Calculations on intermetallic Hf$_{2}$AgGa$_{3}$ (space group Cm) with r²SCAN yield a 5d-projected electron count per Hf site in the occupied bands of 3.1, an occupied Hf 5d band centre relative to E$_{F}$ of -2.19 eV, a 4d-projected electron count per Ag site in the occupied bands of 9.6, an occupied Ag 4d band centre relative to E$_{F}$ of -5.88 eV, a 4s-projected electron count per Ga site in the occupied bands of 1.0 and an occupied Ga 4s band centre relative to E$_{F}$ of -7.39 eV.
With HSE, we obtain for the hafnium nickel platinum arsenide Hf$_{3}$Ni$_{2}$Pt$_{2}$As$_{4}$ (space group Pm) a bandgap calculated with spin–orbit coupling (SOC) of 0.00 eV.
With the study of adsorption in HSE06+D4 (starting from r2SCAN's structures), we obtain for a (131)-oriented surface of scandium hafnium carbide ScHf$_{5}$C$_{6}$ (space group C2/m) an adsorption energy of hydrogen from HSE06 with the D4 dispersion correction of -1.36 eV.
Calculations on Na3Pm2AcS6 (space group C2/m) with r2SCAN+rVV10 yield a m$_{e}$* (DOS) of 1.1 mₑ, an effective density of states in the conduction band at 300 K of 2.7e+19 per cm³, an energy of the next conduction band above the lowest one of 0.46 eV, an effective mass of a hole (m*$_{h}$) of 1.5 mₑ, a m$_{dh}$* of 4.3 mₑ and a N$_{V}$ (300 K) of 2.2e+20 per cm³.